Ag4GeP10 [R3m, No. 160] was studied in r2SCAN, where its vibrational contribution to the entropy at 50 K equals 51 J/(mol K), its vibrational contribution to the entropy at 100 K equals 147 J/(mol K), its vibrational contribution to the entropy at 200 K equals 309 J/(mol K), its vibrational contribution to the entropy at 298 K equals 432 J/(mol K), its vibrational contribution to the entropy at 600 K equals 674 J/(mol K) and its vibrational contribution to the entropy at 1000 K equals 861 J/(mol K). Within r2SCAN, Zn-alloyed Ag2Ga (Zn site fraction 4/18 on the Ag sublattice) is found to have a (V_compound − V_elements)/V_elements of -5.89 %, a formation enthalpy ΔH_f of 0.0188 eV/atom and a signed distance to the convex hull of competing phases (negative if stable) of 0.034 eV/atom.